NbRh2Pd (space group P4/mmm, tetragonal) was studied in r2SCAN, where its phonon contribution to the basal-plane electrical resistivity at 300 K equals 19.48 uOhm cm, its ρph(300 K) along c equals 20.15 uOhm cm, its electron-phonon coupling parameter equals 0.367 and its 300 K electron mean free path equals 6.737 nm.
CaHf2Ir2 (space group I4/mmm) (on the lattice of CaNb2Ir2) was studied in PBEsol, where its phonon contribution to the basal-plane electrical resistivity at 300 K equals 38.26 uOhm cm, its ρph(300 K) along c equals 25.58 uOhm cm, its electron-phonon coupling parameter equals 0.428 and its 300 K electron mean free path equals 5.238 nm.
Within r2SCAN, Zr2MoRh (space group P4/mmm) is found to have a phonon contribution to the basal-plane electrical resistivity at 300 K of 27.92 uOhm cm, a ρph(300 K) along c of 30.81 uOhm cm, an electron-phonon coupling parameter of 0.580 and a 300 K electron mean free path of 4.902 nm.
Ta2GeB (space group P6_3/mmc, hexagonal) was studied in r2SCAN, where its phonon contribution to the basal-plane electrical resistivity at 300 K equals 36.32 uOhm cm, its ρph(300 K) along c equals 11.30 uOhm cm, its electron-phonon coupling parameter equals 0.427 and its 300 K electron mean free path equals 6.599 nm.
scandium monoselenide (space group P-6m2, hexagonal) was studied in r2SCAN, where its phonon contribution to the basal-plane electrical resistivity at 300 K equals 72.35 uOhm cm, its ρph(300 K) along c equals 100.4 uOhm cm, its electron-phonon coupling parameter equals 0.896 and its 300 K electron mean free path equals 1.617 nm.
Ti4TaIr3 (space group I4/mmm, tetragonal) was studied in r2SCAN, where its phonon contribution to the basal-plane electrical resistivity at 300 K equals 28.49 uOhm cm, its ρph(300 K) along c equals 39.56 uOhm cm, its electron-phonon coupling parameter equals 0.222 and its 300 K electron mean free path equals 9.945 nm.
BaNiZn (space group P-6m2, hexagonal) was studied in r2SCAN, where its phonon contribution to the basal-plane electrical resistivity at 300 K equals 20.34 uOhm cm, its ρph(300 K) along c equals 31.72 uOhm cm, its electron-phonon coupling parameter equals 0.255 and its 300 K electron mean free path equals 9.973 nm.
Within PBEsol, ZnMoPt6 (space group P4/mmm, tetragonal) (fixed MgMoPt6 cell) is found to have a phonon contribution to the basal-plane electrical resistivity at 300 K of 23.05 uOhm cm, a ρph(300 K) along c of 57.73 uOhm cm, an electron-phonon coupling parameter of 0.287 and a 300 K electron mean free path of 5.950 nm.
Within r2SCAN, Ba2Rh (space group P6_3mc, hexagonal) is found to have a phonon contribution to the basal-plane electrical resistivity at 300 K of 80.62 uOhm cm, a ρph(300 K) along c of 50.40 uOhm cm, an electron-phonon coupling parameter of 0.363 and a 300 K electron mean free path of 5.079 nm.
Within r2SCAN, Ta3ZrN4 (space group P-6m2, hexagonal) is found to have a phonon contribution to the basal-plane electrical resistivity at 300 K of 20.86 uOhm cm, a ρph(300 K) along c of 121.2 uOhm cm, an electron-phonon coupling parameter of 0.333 and a 300 K electron mean free path of 12.71 nm.